TiCuP in Pnma by DFT-r2SCAN => unit cell volume (Z = 4) 156.5 Å³
Mg3TiCu2 in P4/nmm by DFT-r2SCAN => volume of the conventional unit cell (12 atoms) 203.2 Å³
InAl2P3 in I-4m2 by MACE-MPA-0 (machine-learned potential) => unit-cell volume 270.3 Å³, number of atoms in the cell 12
Fr4ZnP2 in R-3m by DFT-PBEsol => volume of the conventional unit cell (hexagonal axes) 895.5 Å³, number of formula units Z 3
Al3P2Sb in P3m1 by PET-OMAD-S+D3(BJ) (machine-learned potential) => cell volume (6 atoms) 134.2 Å³
Lu2NiRhO6 in P21/c by DFT-HSE06 => volume of the unit cell (20 atoms) 218.4 Å³
RbKN4 in C2/m by DFT-PBEsol => unit-cell volume (12 atoms) 229.9 Å³
RaHfO3 in Pm-3m by DFT-r2SCAN => unit cell volume (5 atoms) 75.05 Å³
Lu2Ni12AsP6 in Pm by DFT-PBE => volume of the unit cell (21 atoms) 260.2 Å³
PdGe in P213 by PET-OMAD-S (machine-learned potential) => cell volume V (8 atoms) 122.3 Å³, volume per atom 15.28 Å³
Ru5Ir3 in Pmm2 by DFT-r2SCAN => volume of the unit cell 110.1 Å³, number of atoms in the cell 8
WTaS2Se2 in Pm by r2SCAN+D3(BJ) => unit-cell volume (Z = 2) 240.0 Å³, volume per atom 20.00 Å³
SmMoO4 in C2/c by r2SCAN+U => volume of the conventional unit cell 297.8 Å³, number of formula units Z 4
LuZnSn2 in P4/nmm by SevenNet-0 (machine-learned potential) => unit cell volume (8 atoms) 183.8 Å³
K2Li2NbAlAs4 in C222 by DFT-r2SCAN => unit-cell volume (20 atoms) 483.6 Å³
Au5NiAs in P4/mmm by PET-OMat-S (machine-learned potential) => unit-cell volume 127.2 Å³, number of atoms in the cell 7
Mg5AgSn4 in P4/mmm by PET-OMAD-S (machine-learned potential) => cell volume (Z = 1) 219.9 Å³
Nb2O5 in C2/m by SevenNet-l3i5 (machine-learned potential) => volume of the conventional unit cell (14 atoms) 265.5 Å³
wurtzite indium monoarsenide by PBEsol+D3(BJ) => cell volume V (4 atoms) 109.0 Å³
YbRu2Si2 in I4/mmm by DFT-r2SCAN => cell volume 165.3 Å³, number of atoms in the cell 10
VNiPt2 in I4/mmm by DFT-r2SCAN => unit-cell volume (Z = 4) 217.0 Å³, volume per atom 13.56 Å³
In2AlP2As in Cm by SevenNet-l3i5+D3(BJ) (machine-learned potential) => cell volume (12 atoms) 295.5 Å³, volume per atom 24.63 Å³
titanium monosilicide in Cmmm by DFT (LDA) => unit-cell volume (4 atoms) 55.19 Å³, volume per atom 13.80 Å³
Sc4Ti3O12 in R-3 by DFT-PBE => cell volume V (hexagonal axes, 57 atoms) 621.5 Å³